DFT results

Ca4Au6In2Al7Ga in I-42m by PET-OMat-S (machine-learned potential) -> unit cell volume (40 atoms) 849.5 Å³
cementite (Fe3C) in Pnma, #62 by RPBE -> unit cell volume 155.7 Å³, number of atoms in the cell 16
Ta1 W7 in P-4m2, #115 by EAM (force field) -> unit cell volume (Z = 1) 134.5 Å³
Au4 Ga2 La3 in C2/m, #12 by r²SCAN -> unit cell volume (18 atoms) 426.2 Å³
antifluorite Rb2O by PET-MAD (a learned potential that was trained on r²SCAN), at its own relaxed structure and not DFT's -> unit cell volume (Z = 4) 308.5 Å³
Ge1 In1 Sb1 Te4 in R3m, #160 by LDA -> unit cell volume (hexagonal axes) 600.3 Å³, number of formula units Z 3, volume per atom 28.59 Å³
Al2 O6 Pb1 Zr1 in I-42m, #121 by GGA-PBE -> unit cell volume 212.9 Å³, number of formula units Z 2
C14H10F2N2O2 in P21/c, #14 by r²SCAN+rVV10 -> unit cell volume 566.4 Å³, number of atoms in the cell 60
Cs2Cd2In in I4/mmm by r²SCAN -> unit cell volume 816.8 Å³, number of atoms in the cell 20
Na4SiSe2S2 in P21212 by GGA-PBE -> unit cell volume 455.0 Å³, number of formula units Z 2, volume per atom 25.28 Å³
LiNbSeS in P63mc by r²SCAN+rVV10 -> unit cell volume (8 atoms) 135.0 Å³
L21 Pd2HfAl by r²SCAN -> unit cell volume 260.5 Å³, number of atoms in the cell 16
PtPdSi2 in Pmc21 by GGA-PBEsol -> unit cell volume 117.8 Å³, number of atoms in the cell 8, volume per atom 14.72 Å³
Co2 La1 Ru1 in R3m, #160 by GGA-PBEsol -> unit cell volume (hexagonal axes) 218.6 Å³, number of formula units Z 3
Bi1 Co1 O3 in P21/c, #14 by r²SCAN+U -> unit cell volume (Z = 4) 228.0 Å³
SrCd2P2 in P-3m1 by GGA-PBEsol -> unit cell volume 115.9 Å³, number of formula units Z 1, volume per atom 23.18 Å³
Cs2PtHg in Fm-3m by r²SCAN+rVV10 -> unit cell volume (16 atoms) 565.0 Å³, volume per atom 35.31 Å³
Y2Ni3Cu in P63/mmc by r²SCAN -> unit cell volume 185.8 Å³, number of formula units Z 2
Be1 Ge2 Li4 Zn1 in P-6m2, #187 by r²SCAN -> unit cell volume (8 atoms) 122.2 Å³
Al1 La1 O4 Sr1 in P21/c, #14 by HSE -> unit cell volume (Z = 4) 397.3 Å³
Ga2 Ge1 O8 Si1 Sr1 in C2/c, #15 by r²SCAN -> unit cell volume (Z = 8) 1512 Å³
Cl1 Ga2 P1 in R-3m, #166 by PET-OMat-S (machine-learned potential) -> unit cell volume (hexagonal axes, Z = 3) 246.6 Å³, volume per atom 20.55 Å³
La2 Li1 Mg4 Pt1 in Amm2, #38 by GGA-PBEsol -> unit cell volume 381.2 Å³, number of atoms in the cell 16
Sc2GeSe in C2/c by GGA-PBEsol -> unit cell volume 641.9 Å³, number of atoms in the cell 32, volume per atom 20.06 Å³